Computed values

With PET-OMat-S (machine-learned potential), we obtain for rhombohedral BiFeO<sub>3</sub> (bismuth ferrite) [R3m] a unit-cell volume (hexagonal axes) of 202.5 Å³ and a number of formula units Z of 3.
With r2SCAN+rVV10, we obtain for monoclinic Br<sub>2</sub>ClSc<sub>2</sub> [C2/m] a cell volume V of 529.8 Å³ and a number of atoms in the cell of 20.
With r2SCAN meta-GGA, we obtain for LiAlSe2 (lithium aluminum diselenide) [I4/mcm, No. 140] a unit cell volume (Z = 4) of 342.3 Å³.
With r2SCAN+rVV10, we obtain for tetragonal Al<sub>3</sub>Cr [I4/mmm] a conventional cell volume (8 atoms) of 117.0 Å³.
With DFT (PBEsol), we obtain for rhombohedral CMgZr<sub>2</sub> [R-3m] a volume of the conventional unit cell (hexagonal axes) of 220.3 Å³ and a number of atoms in the cell of 12.
With r2SCAN meta-GGA, we obtain for tetragonal BaHfN<sub>2</sub> [P4/nmm] a volume of the unit cell of 143.4 Å³, a number of atoms in the cell of 8 and a volume per atom of 17.92 Å³.
With HSE06 hybrid DFT, we obtain for monoclinic Au<sub>3</sub>S<sub>3</sub>Sc<sub>3</sub>SeTe<sub>2</sub> [Cm] a unit-cell volume (Z = 2) of 570.7 Å³ and a volume per atom of 23.78 Å³.
With WC, we obtain for monoclinic Au<sub>2</sub>HgS<sub>3</sub>SnTe [Cm] a cell volume V (16 atoms) of 405.9 Å³.
Calculations on orthorhombic AuKO<sub>4</sub>Pt [Pnma] with r2SCAN meta-GGA yield a unit cell volume (28 atoms) of 449.1 Å³.
With DFT (PBEsol), we obtain for monoclinic N<sub>4</sub>TiWZr<sub>2</sub> [C2/m] a volume of the unit cell (Z = 2) of 170.4 Å³.
With HSEsol+SOC, we obtain for monoclinic Al<sub>2</sub>GaMg<sub>2</sub> [P2/m] a unit cell volume (5 atoms) of 92.30 Å³.
Calculations on cubic CuPd<sub>2</sub>Sn [Fm-3m] with HSE06 hybrid DFT yield a volume of the conventional unit cell of 247.3 Å³ and a number of formula units Z of 4.